{"compound": "cubic Cs₂NaErCl₆", "space_group": "Fm3̄m, no. 225", "system": "interstitial H (Hᵢ), defect formation energy minimized over growth conditions", "method": "r2SCAN+rVV10 with HSE06 band edges", "formation energy with Fermi level in mid gap [eV]": 2.47}
{"compound": "tetragonal Sr₃GeO₅", "space_group": "P4/ncc, no. 130", "system": "F at the O position (F_{O}), Wyckoff 4c, x = 0.25, y = 0.25, z = 0.21, in the chemical potential limit that most favors the defect", "method": "r2SCAN with HSE06 band edges", "formation energy with Fermi level in mid gap [eV]": -0.59}
{"compound": "cubic Y2O3", "space_group": "Ia-3", "system": "interstitial Y, in the growth that favours it most", "method": "r2SCAN with HSE06 band edges", "formation energy with Fermi level in mid gap [eV]": -0.14}
{"compound": "beta-PtO₂", "system": "interstitial Li (Liᵢ), chemical potentials set by the host's decomposition products", "method": "r2SCAN with HSE06 band edges", "remark": "further charges may be stable", "formation energy with Fermi level in mid gap [eV]": 1.29}